| formula | space group | case | method | result |
|---|---|---|---|---|
| BaAuScS3 | P21/m | - | DFT-r2SCAN | shear modulus 26.7 GPa; Young's modulus 69.4 GPa; Poisson ratio 0.30; density 5.67 g/cm³; hydrostatic bulk modulus 56.8 GPa; universal anisotropy index 1.0 |
| CuAu-ordered GaAlAs2 | P-4m2 | (001) surface, ending in half a plane of Ga over As | DFT-r2SCAN | outer atoms move out from slab middle (Ga) -1.20 Å |
| trigonal C6CrNb2Ta3 | P3m1 | uniaxial strain ε = -4.5% along [1-100] | DFT-r2SCAN | density of states within about 0.4 eV of the Fermi level 0.312 states/eV per atom; spin polarisation near the Fermi level 3.59 %; largest spin moment on one atom 2.105 μB |
| norbergite-type Al3BO6 | - | - | DFT-r2SCAN | density 3.77 g/cm³; energy above competing phases 15 meV/atom; cohesive energy 6.53 eV/atom |